Simulation summary

At the r²SCAN with HSE06's shift level, amorphous Si44Al25B23Zn8 oxide (remark: a learned potential made the glass) shows a theoretical Tauc gap energy ET of 5.803 eV and an index of refraction (n) for 633 nm light of 1.536.
At the r²SCAN with HSE06's shift level, amorphous Al0.51Zr0.29Hf0.2O1.745 (remark: a learned potential made the glass) shows a theoretical Tauc gap energy ET of 5.388 eV and an index of refraction (n) for 633 nm light of 1.948.
At the r²SCAN with HSE06's shift level, amorphous Al0.61Nb0.39O1.89 (remark: a learned potential made the glass) shows a theoretical Tauc gap energy ET of 4.261 eV and an index of refraction (n) for 633 nm light of 1.932.
At the r²SCAN with HSE06's shift level, amorphous Al0.58Hf0.42O1.71 (remark: a learned potential made the glass) shows a theoretical Tauc gap energy ET of 5.727 eV and an index of refraction (n) for 633 nm light of 1.888.
According to r²SCAN with HSE06's shift, amorphous Ge0.79Bi0.21O1.895 (remark: a learned potential made the glass) has a theoretical Tauc gap energy ET of 4.551 eV and an index of refraction (n) for 633 nm light of 1.807.
At the r²SCAN with HSE06's shift level, amorphous Si0.62Ca0.22Al0.16OxNy (N/(N+O) = 0.59) (remark: a learned potential made the glass) shows a theoretical Tauc gap energy ET of 4.966 eV and an index of refraction (n) for 633 nm light of 1.863.
According to r²SCAN with HSE06's shift, amorphous Si0.58B0.33Zn0.09O1.745 (remark: a learned potential made the glass) has a theoretical Tauc gap energy ET of 6.580 eV and an index of refraction (n) for 633 nm light of 1.487.
According to r²SCAN with HSE06's shift, amorphous As6Ge16S68Sb10 (remark: a learned potential made the glass; this method failed a lab check: Tauc gap, between like materials) has a theoretical Tauc gap energy ET of 2.387 eV.